Computed values

BEEF-vdW gives Ta3NbTe8 (#166) a volume of 28.7 Å³/atom. r2SCAN meta-GGA predicts that ZrPdAl (#63) has a plasma frequency of 4.55 eV, a rms Fermi velocity of 4.52 ×10⁵ m/s, a resistivity times mean free path of 12.2 ×10⁻¹⁶ Ω m², a lowest plasma frequency of 3.96 eV, a highest plasma frequency of 5.34 eV and a resistivity times mean free path along best axis of 9.59 ×10⁻¹⁶ Ω m². r2SCAN+rVV10 gives RaPb2Se3 (#71) a volume of 32.4 Å³/atom. r2SCAN meta-GGA gives Zr3NiIr2Al3 (#189) a mean Bader basin volume (Zr) of 13.5 Å³, a mean Bader basin volume (Ni) of 25.0 Å³, a mean Bader basin volume (Ir) of 28.7 Å³ and a mean Bader basin volume (Al) of 9.5 Å³. r2SCAN meta-GGA predicts that antisite Zn on the Ga sublattice next to N substituting for O (Zn_Ga–N_O) in InGaZnO4 (#10) (atomically ordered alloy) (remark: the host may rearrange around N_O–Zn_Ga(+2)) has a transition level above valence band (+2/-1) of 0.54 eV. r2SCAN meta-GGA predicts that CdRh2S4 (#227) has a mean electron mass of 0.36 m_e. MACE-MPA-0+D3(BJ) (machine-learned potential) predicts that TlAlPAs (#160) has a lowest optical phonon at the zone centre (negative if imaginary) of 24.36 cm⁻¹. BEEF-vdW predicts that the (11-20) surface of CoAg3Cu2 (P3m1) (8.2 Å film) has a density of states within about 0.2 eV of the Fermi level of 0.537 states/eV per atom, a spin polarisation near the Fermi level of -36.56 % and a largest spin moment on one atom of 1.822 μB. r2SCAN with HSE06 band edges gives Sr on Ag's site in La2Ag2O2TeSe (P4mm) (remark: further charges may be stable) a transition level above valence band (+1/-1) of 1.82 eV and a transition level below conduction band (+1/-1) of 0.23 eV. r2SCAN+rVV10 predicts that CrCl3(0001)/AlInP2(100) [zincblende (110)] has a work of separation of 0.21 J/m², a shortest distance across of 3.56 Å and an interface dipole of -0.04 eV. r2SCAN+rVV10 shifted to the HSE06 gap gives TlPbSeCl (R3m) a computed onset above band gap of 0.34 eV, an onset of direct absorption at 10 per μm of 2.78 eV, a direct absorption at 589 nm of 1.5 per μm and an efficiency of an ideal solar cell 0.5 μm thick by direct absorption of 23.4 %. r2SCAN + spin-orbit coupling gives mobile electrons in ScF3 (#191) a Seebeck coefficient at 300 K (doping 1e+18 per cm³) of -704 μV/K, a Seebeck coefficient at 300 K (doping 1e+19 per cm³) of -506 μV/K, a Seebeck coefficient at 300 K (doping 1e+20 per cm³) of -311 μV/K and a Seebeck coefficient at 300 K (doping 1e+21 per cm³) of -126 μV/K.